{"compound": "W0.25Mo0.75S2/MoSTe van der Waals heterostructure", "method": "r²SCAN+rVV10", "binding energy [meV/Å²]": 18.0, "spacing [Å]": 3.67, "interface dipole [eV]": 0.118}
{"compound": "CrPS4", "space_group": "No. 12", "system": "freestanding sheet, layer number N = 1", "method": "r²SCAN+rVV10", "cleavage energy [J/m2]": 0.28}
{"compound": "(1 0 0)-oriented BiBaS2F surface", "space_group": "No. 129", "system": "6.3 Å thick film", "method": "PBEsol", "surface ionization energy [eV]": 4.32}
{"compound": "AgPt4Ba2Ge3", "space_group": "No. 115", "method": "r2SCAN", "mean Bader charge (Ba) [e]": 1.32, "mean Bader charge (Pt) [e]": -0.89, "mean Bader charge (Ag) [e]": 0.00, "mean Bader charge (Ge) [e]": 0.30}
{"compound": "(1 0 0)-oriented SnAs surface", "space_group": "No. 107", "system": "9.9 Å thick film", "method": "HSE06", "remark": "doubtful: it includes the strain energy of another functional's geometry", "surface energy [J/m2]": 0.57}
{"compound": "Hg2SrO2Cl2", "space_group": "No. 14", "system": "point defect F_O, 4e site (0.33, 0.08, 1.0), in equilibrium with the decomposition products of the host", "method": "r²SCAN with HSE06 band edges", "formation energy with Fermi level at valence band top (charge -1) [eV]": 3.65}
{"compound": "GeB3", "space_group": "No. 74", "system": "negative charge carriers (e⁻)", "method": "r²SCAN with spin–orbit coupling", "Seebeck coefficient at 900 K (doping 1e+18 per cm³) [μV/K]": -663, "Seebeck coefficient at 900 K (doping 1e+19 per cm³) [μV/K]": -465, "Seebeck coefficient at 900 K (doping 1e+20 per cm³) [μV/K]": -268, "Seebeck coefficient at 900 K (doping 1e+21 per cm³) [μV/K]": -89}
{"compound": "delafossite CuYO2", "space_group": "No. 166", "method": "B1WC", "theoretical band gap [eV]": 3.95, "experiment": "CuYO2 (phase not stated): optical gap 3.5 eV"}